Formula  Space group  Method  Remark  Total spin moment [μB/formula unit]
TaCu₂AgSe₄  P4̄2m, #111  r2SCAN+rVV10  -  0.00
Y-211 (CuY₂BaO₅)  -  DFT-r2SCAN  -  0.00
Fe2Co3Sn  P-3m1  mBEEF  -  10.85
NiFe₇  I4/mmm, #139  PBEsol+SOC  -  17.35
InMnF₃  Pm3̄m, #221  r2SCAN+U  -  0.00
Cs2GaH4I  I-42m  DFT-r2SCAN  -  0.00
PdNa₂P  R3m, #160  DFT-r2SCAN  -  0.00
PaCo5H2  Cmmm  DFT-r2SCAN  -  6.28
Ti6O11  C2/m  r2SCAN+U  the magnetic order is undecided  2.00
MgSc₂  Cmcm, #63  DFT-r2SCAN  -  1.04
D022 Al₃Hf  -  DFT-PBE  -  0.00
CuBaSe₂  P4/nmm, #129  DFT-r2SCAN  -  0.00
Ni₄PtMn₃  Cmmm, #65  WC  another spin order may be lower  12.77
Fe₂O₄B  Pc, #7  r2SCAN+U  -  0.00
Cu2SiSe3  Cc  r2SCAN+rVV10  -  0.00
Mn₂Rb₃H₉  R3̄c, #167  DFT-r2SCAN  -  0.00